* orthorhombic Sc4GeS2 (Cmcm, #63): DFT-r2SCAN total magnetic moment 0.00 μB/formula unit